DFT results

AM05 gives K₂MgGeSe₄ (space group I-42m, tetragonal) (remark: doubtful) a hole mass (harmonic mean over directions) of 1.246 m_e.
DFT (r2SCAN) gives Ca₃YNP₂ (space group Immm, orthorhombic) (constrained to the Ca₃LaNP₂ lattice) a hole mass (harmonic mean over directions) of 0.291 m_e.
rVV10 gives C₂₂H₁₅Cl₂O₆P (space group P1, triclinic) (remark: doubtful) a hole mass (harmonic mean over directions) of 3.713 m_e.
DFT (r2SCAN) predicts that CsCu₂Cl₂I (space group P2₁/m, monoclinic) (remark: doubtful) has a hole mass (harmonic mean over directions) of 2.868 m_e.